We ran r2SCAN meta-GGA on AlInO6SnSr in R3 and found that its conventional cell volume (hexagonal axes, Z = 3) is 365.4 Å³. When GaAlSb2 in R3m is calculated with PET-OMat-S (machine-learned potential), the unit cell volume (hexagonal axes) is 361.6 Å³ and the number of formula units Z is 3.